Simulation summary

Rb2LiFeF6 [Fm-3m] by r2SCAN+U => Rb 4p electron count per atom (filled states) 6.0, centre of gravity of the occupied Rb 4p states with respect to the top of the valence band -7.03 eV, Fe 3d electron count per atom (filled states) 5.5, centre of gravity of the occupied Fe 3d states with respect to the top of the valence band -5.01 eV, F 2p electron count per atom (filled states) 5.8, centre of gravity of the occupied F 2p states with respect to the top of the valence band -1.83 eV
PuCrO3 [#62], (1 0 0) slab, outermost layer 2 O, subsurface Pu, from the bulk band edges by HSE06 hybrid DFT => surface EA 1.97 eV
Ba3Sb2P [P-62m] by r2SCAN and r2SCAN+rVV10 (remark: signs depend on the cell's orientation) => electronic contribution to the electro-optic coefficient r11 1.58 pm/V
RhCuSiS4 [#74], T/K = 600 by r2SCAN meta-GGA => cubic anharmonic force as a percentage of the harmonic force at classical thermal displacements 20, four-phonon percentage of the total scattering rate of heat-carrying phonons 11, coherence contribution to lattice thermal conductivity in percent 5
Zr3In3Al2 [P-62m] by SevenNet-l3i5 (machine-learned potential) (remark: doubtful: it relaxed to a cell whose proportions differ from the given one's by over 8%) => Hill shear modulus 32.60 GPa, Young's modulus E in the Hill approximation 87.30 GPa, elastic stiffness coefficient c11 141.2 GPa, elastic stiffness coefficient c12 60.80 GPa, elastic stiffness coefficient c13 81.21 GPa, elastic stiffness coefficient c33 95.18 GPa
Hf2SeS [#74] by HSE06 hybrid DFT (remark: without LO-TO splitting) => highest optical phonon frequency at Γ 316 cm⁻¹
Ni4ZnO5 [#12], temperature: 300, grain: 1 by Boltzmann equation in r2SCAN+U => mean fractional linewidth ⟨Γ/ω⟩ at T = 300 K from the r2SCAN+U phonon Boltzmann equation 2.12 %, wave-like tunneling fraction of the lattice thermal conductivity at 300 K from the Boltzmann transport equation with r2SCAN+U 3.19 %
InCu3La2 [#69] by r2SCAN meta-GGA => CIE L* 79, CIELAB red-green coordinate a* 4, CIELAB b* 12, chroma in the CIE L*a*b* colour space 12